Computed values

With DFT (r2SCAN), we obtain for Mo a λL of 27 nm, a superconducting coherence length of 1300 nm, a γ (with electron-phonon mass enhancement) of 1.8 mJ/(K² mol of formula units), a D(EF) including both spins of 0.54 per eV per atom, a plasma energy ħω_p of 8.7 eV and a Fermi velocity vF (rms) of 0.91 ×10⁶ m/s. When Mo (Im-3m) is measured, the Sommerfeld coefficient is 1.83 mJ/(mol K²) (natural isotopic composition) and the plasma energy is 7.5 eV.